r2SCAN+rVV10 run on potassium gadolinium zinc sulfide KGdZnS3 (Cmcm) finished: energy above hull (E_hull) = 35 meV atom⁻¹, cohesion energy = 4.42 eV atom⁻¹, crystal density = 4.06 g cm⁻³
r2SCAN + spin-orbit coupling run on Au2 Ba1 Ge1 Te4 (I222) (remark: The undoped crystal's own electrons and holes change the coefficient by 10 μV/K or more up to 10¹⁹ per cm³ at 300 K, up to 10²⁰ at 600 K and up to 10²⁰ at 900 K, and the second set's often at heavier doping and lower temperature too. Those values hang on the overlap, and on giving electrons and holes the same relaxation time. r2SCAN can close a real gap. HSE06 gives these bands a gap of 0.11 eV) finished: intrinsic Seebeck coefficient at 300 K = 5 μV K⁻¹, intrinsic Seebeck coefficient at 600 K = 8 μV K⁻¹, intrinsic Seebeck coefficient at 900 K = 6 μV K⁻¹
HISS run on intermetallic Ti2Ni4ZnAl (P-3m1), -2.4% [1-100] uniaxial strain finished: density of states within about 0.2 eV of the Fermi energy = 0.563 states/eV per atom, total energy per atom referenced to zero strain = 3.583 meV atom⁻¹, applied uniaxial stress (σ > 0 for tension) = -4.012 GPa
r2SCAN run on intermetallic TaV2Mo8 (C2/m) finished: unscreened Drude ħω_p = 6.57 eV, unscreened plasma energy (minimum over polarisation directions) = 6.16 eV, lowest plasmon energy = 11.10 eV, −ε_1/ε_2 at 633 nm = 0.06, solar absorptance at zero transmittance = 34 %, light transmittance τ_v of a 10 nm layer = 15 %
r2SCAN run on (001) intermetallic FeCu2Al7 surface (P4/mnc), terminated by 4 Al, with Al beneath finished: electron work function = 4.0 eV
HSE06 + spin-orbit coupling run on barium zirconium oxide BaZrO3 (R-3c), hole carriers finished: Seebeck coefficient S at T = 300 K and doping concentration 1e+18 cm⁻³ = 741 μV K⁻¹, Seebeck coefficient S at T = 300 K and doping concentration 1e+19 cm⁻³ = 543 μV K⁻¹, Seebeck coefficient S at T = 300 K and doping concentration 1e+20 cm⁻³ = 346 μV K⁻¹, Seebeck coefficient S at T = 300 K and doping concentration 1e+21 cm⁻³ = 158 μV K⁻¹
PBEsol+U run on CaV3O8 (C2/m) (remark: without LO-TO splitting) finished: highest phonon wavenumber at q = 0 (without LO–TO splitting) = 961 cm^-1
r2SCAN run on calcium tin oxide Ca6SnO8 (Fm-3m) finished: computed minimum direct band gap with spin-orbit coupling = 3.88 eV
r2SCAN run on YAs3O9 (Cc) finished: elastic constant C46 = 2.7 GPa
r2SCAN run on intermetallic Y3Rh8In (R3m) finished: D(E_F) = 0.87 per eV per atom
r2SCAN run on Ba2Cu3InGe4 (P-4m2) finished: absolute value of eQV_zz/h at the indium nucleus = 93.0 MHz, highest In NQR frequency = 15.5 MHz
revTPSS run on iridium silicide Ir2Si (P-62m) (remark: doubtful: it includes the strain energy of another functional's geometry) finished: formation energy per atom = -0.4 eV atom⁻¹
HSE06 run on manganese vanadium selenide Mn3V3Se8 (R-3m) finished: computed bandgap = 0.0 eV
LDA run on intermetallic HfAg5 (P4/mmm) finished: reflectivity R(λ = 589 nm) = 76.17 %, index of refraction at 589 nm = 1.310, index of refraction at 193 nm = 1.052, extinction coefficient κ (λ = 193 nm) = 1.575
HSE06 + spin-orbit coupling run on interface of Al0.8125In0.1875As with Ga0.375In0.625P, strained to GaAs (110) finished: CBO (second layer relative to the first layer) = -0.082 eV, VBO (first layer relative to the second layer) = 0.063 eV, computed energy gap of the first layer = 1.779 eV, computed energy gap of the second layer = 1.761 eV
r2SCAN+rVV10 run on As1 Na2 Rb1 S4 (I-42m) finished: EFG tensor eigenvalue V_zz for S = 22.1 ×10²¹ V/m², sulfur electric field gradient (EFG) asymmetry parameter = 0.02, absolute value of eQV_zz/h at the sulfur nucleus = 37.0 MHz, highest S NQR frequency = 18.5 MHz
HSE06 run on Mn1 O12 S3 Ti1 (R3c) finished: maximum absolute local magnetic moment on Mn (atomic-sphere integration) = 4.28 μB
r2SCAN+DMFT at 300 K with a fixed double counting, paramagnetic run on iron nickel silicide Fe5Ni5Si6 (Amm2), double counting: fixed, bands: r2scan, kelvin: 300 finished: computed paramagnetic-phase band gap from dynamical mean-field theory = 0.0 eV, largest dynamically screened local magnetic moment along a single axis in the paramagnetic phase (DMFT) = 0.71 μB, largest instantaneous local magnetic moment along one axis from DMFT = 1.89 μB
r2SCAN run on O5 P1 Rh1 (C2/c) finished: net magnetization = 0.2 μB per atom
r2SCAN run on Nb2Ru3Ga (Cmmm) finished: D(E_F) = 0.63 per eV per atom
r2SCAN run on sodium yttrium copper antimonide NaYCu2Sb2 (P-3m1) finished: mean Bader charge on sodium atoms = 0.85 e, mean Bader charge on yttrium atoms = 1.74 e, mean Bader charge on copper atoms = -0.28 e, mean Bader charge on antimony atoms = -1.01 e
r2SCAN+rVV10 run on Mg2Al2Se5 (P-3m1), at 300 K finished: median heat-carrier MFP = 29 nm, median speed of heat-carrying phonons = 2.3 km/s, median lifetime of heat-carrying phonons = 12 ps
r2SCAN run on Cu1 Ga1 S1 Te1 (I2_12_12_1), absolute temperature 300 K finished: median heat-carrier MFP = 110 nm, median speed of heat-carrying phonons = 2.2 km/s, median lifetime of heat-carrying phonons = 46 ps
TM run on TaNbRu (Fmmm) finished: density of states within about 0.2 eV of the Fermi energy = 0.992 states/eV per atom
r2SCAN+rVV10 run on rubidium thallium telluride RbTlTe5 (Cm) finished: NN Te–Te separation = 2.81 Å, minimum Tl–Te interatomic distance = 3.46 Å, minimum Rb–Te interatomic distance = 3.64 Å
r2SCAN+D3(BJ) run on potassium gold selenide KAuSe2 (P4/mbm) (remark: doubtful: it includes the strain energy of another functional's geometry) finished: formation energy per atom = -0.7 eV atom⁻¹
rVV10 run on B3 N2 P1 (Cmcm) (remark: doubtful: the cells may differ in a second way, such as a distortion that only some of them made, so their differences needn't come from the stated change) finished: hole effective mass m_h* harmonically averaged over directions = 0.291 m_0
PET-OMAD-S (machine-learned potential) run on intermetallic ScHf4Ti (Amm2) finished: formation energy per atom = 0.0 eV atom⁻¹
r2SCAN+rVV10 run on Cu2 O4 Sb2 Sc1 Se2 (I4/mmm) finished: spectral position of the reflectivity minimum = 500 nm, reflectivity at the bottom of the spectral dip = 27 %
PBEsol run on AlGa2PO7 (Cm) finished: formation energy per atom = -2.3 eV atom⁻¹
HSE06 run on Sc6ZnGeN8 (P-42m), neutral Zn-on-Sc antisite (site 3 of 3), 32-atom cell finished: computed HOMO-LUMO energy gap ΔE_HL = 0.000 eV
rVV10 run on B2 F8 V1 (C2/m) finished: net magnetization = 0.3 μB per atom